DFT results

formula; functional; energy to release solid Se [eV per Se atom]
monoclinic InSe; r2SCAN+rVV10; 1.28